First-principles data

## CuSr2 (space group Pnnm)
MS-PBEl results
conventional cell volume (Z = 2): 248.5 Å³
volume per atom: 41.41 Å³